## PuCuRbCl$_5$ [#15]
r2SCAN+rVV10 results
total spin moment: 5.00 μB per formula unit